Computed values

vdW-DF-cx run on YZrO2 in P4/mmm finished: volume of the unit cell = 50.82 Å³, number of atoms in the cell = 4
MACE-MPA-0 (machine-learned potential) run on ordered CaMg1.75Zn0.25 in Amm2 finished: volume of the unit cell (24 atoms) = 654.9 Å³
MACE-MPA-0 (machine-learned potential) run on Zr5C2N3 in I4/mmm finished: volume of the unit cell = 252.4 Å³, number of atoms in the cell = 20
hybrid DFT (HSE06) run on potassium gallium aluminum oxide K2GaAlO4 in P2/m finished: volume of the unit cell = 92.98 Å³, number of formula units Z = 1
MACE-MPA-0 (machine-learned potential) run on beryllium mercury magnesium sulfide BeHgMgS3 in Imm2 finished: volume of the unit cell (Z = 2) = 253.2 Å³
DFT (r2SCAN) run on intermetallic V4Ni3 in P6/mmm finished: volume of the unit cell = 83.36 Å³, number of formula units Z = 1
DFT (r2SCAN) run on potassium magnesium copper carbide KMgCuC4 in P4_222 finished: volume of the unit cell (14 atoms) = 265.9 Å³
DFT (r2SCAN) run on titanium ruthenium silicide TiRuSi in Pnma finished: volume of the unit cell = 173.5 Å³, number of formula units Z = 4
PBE+D3 run on BaLa2ZnO5 in I4/mcm finished: volume of the unit cell (Z = 4) = 549.4 Å³
HSE06+D3 run on Sn2Sb2O3F12 in R-3c finished: volume of the unit cell (hexagonal axes, 114 atoms) = 1491 Å³, volume per atom = 13.08 Å³
GFN1-xTB (tight binding) run on CuPt-ordered Al0.5Ga0.5As finished: volume of the unit cell (hexagonal axes, 12 atoms) = 273.7 Å³
r2SCANh run on scheelite-type ReNaO4 finished: volume of the unit cell = 329.8 Å³, number of atoms in the cell = 24
DFT-PBEsol run on cesium magnesium silver selenide CsMgAgSe2 in Cmme finished: volume of the unit cell = 582.0 Å³, number of formula units Z = 4
r2SCAN+rVV10 run on thallium selenide TlSe in Fm-3m finished: volume of the unit cell = 212.7 Å³, number of atoms in the cell = 8, volume per atom = 26.59 Å³
DFT (r2SCAN) run on lithium nickel arsenide Li2Ni3As in R-3m finished: volume of the unit cell (hexagonal axes) = 226.2 Å³, number of formula units Z = 3
DFT (r2SCAN) run on intermetallic Li2AuCu3 in P4/mmm finished: volume of the unit cell (6 atoms) = 79.44 Å³, volume per atom = 13.24 Å³